DFT results

Au2Cu2Ni5 [Immm], ε_biax = -1% in the (001) plane | PBEsol | distance from nickel to the furthest atom in its first coordination sphere 2.715 angstrom | perpendicular strain ε⊥ along the (001) normal 1.022 %